Computed values

We ran DFT (r2SCAN) on TiCuSi [P63/mmc] and found that its conventional cell volume is 81.31 Å³ and its number of atoms in the cell is 6.
When Cd$_{3}$SeTe$_{2}$ [#8] is calculated with PET-OMat-S (machine-learned potential), the unit-cell volume is 819.1 Å³ and the number of atoms in the cell is 24.
When GeCSn14 [F-43m] is calculated with DFT (PBEsol), the cell volume is 1991 Å³ and the number of formula units Z is 4.
When In [I4/mmm] is calculated with DFT (PBE), the unit cell volume (2 atoms) is 55.59 Å³ and the volume per atom is 27.80 Å³.
When GdNaO$_{2}$ [#141] is calculated with DFT (PBE), the unit cell volume is 232.5 Å³, the number of atoms in the cell is 16 and the volume per atom is 14.53 Å³.
We ran hybrid DFT (HSE06) on MnNb [#221] and found that its volume of the conventional unit cell is 28.17 Å³, its number of formula units Z is 1 and its volume per atom is 14.09 Å³.
When Pt$_{3}$Si$_{4}$Zr$_{2}$ [#64] is calculated with DFT (PBEsol), the volume of the unit cell (Z = 4) is 554.7 Å³ and the volume per atom is 15.41 Å³.
When Co2NiAl5 [I4mm] is calculated with DFT (PBEsol), the conventional cell volume is 198.7 Å³ and the number of atoms in the cell is 16.
We ran DFT (PBEsol) on Au$_{5}$CuSn$_{6}$ [#162] and found that its unit cell volume is 262.0 Å³, its number of formula units Z is 1 and its volume per atom is 21.83 Å³.
When GaSbSe$_{2}$Te [#160] is calculated with PET-OMAD-S+D3(BJ) (machine-learned potential), the volume of the conventional unit cell (hexagonal axes) is 396.0 Å³ and the number of formula units Z is 3.
When BaPH [P21/m] is calculated with r2SCAN+rVV10, the unit cell volume is 147.1 Å³ and the number of formula units Z is 2.
We ran DFT (r2SCAN) on GeHf$_{2}$O$_{12}$Ti$_{3}$ [#35] and found that its unit cell volume is 393.1 Å³ and its number of formula units Z is 2.